Sn2PtS6 (C2/m) / rev-vdW-DF2 / hole effective mass m$_h$* harmonically averaged over directions 0.535 m0
VPt$_2$ in contact with β-Ga$_2$O$_3$(010) / r2SCAN meta-GGA / interface energy 0.88 J/m^2
orthorhombic La$_2$Au$_5$Si$_3$ (Ibam, orthorhombic) / r2SCAN meta-GGA / R(450 nm) 43 % / R(550 nm) 50 % / R(633 nm) 50 % / R(650 nm) 50 %
monoclinic MgCo$_3$(P$_2$O$_7$)$_2$ (P2$_1$/c, monoclinic) / r2SCAN+U / formation energy per atom -2.3 eV atom⁻¹
Mo0.25W0.75Te2 on SnS / r2SCAN+rVV10 with HSE06 band edges / conduction band offset (Mo$_{0.25}$W$_{0.75}$Te$_2$ relative to SnS) -0.648 eV
monoclinic TaNbO$_2$I$_6$ (Cm, monoclinic) / r2SCAN+D3(BJ) (remark: doubtful: the cell and its end members may not have kept one structure) / NbOI$_3$–TaOI$_3$ mixing energy (C2/m endmembers as reference) -0.152 meV atom⁻¹
Ti3RuIr2 (P4/mmm) / r2SCAN meta-GGA / Ru-site V$_{zz}$ 9.01 ×10²¹ V/m² / Ru-site field-gradient asymmetry parameter 0.00 / Ru quadrupolar coupling magnitude 100 MHz / highest Ru NQR frequency 30.1 MHz
trigonal Zr$_2$PtAl$_3$ (P3m1, trigonal), in the Ti$_2$PtAl$_3$ lattice / r2SCAN meta-GGA / mean nearest-neighbour distance 2.666 Å / mean Zr-site bond distance (CN = 12) 2.960 Å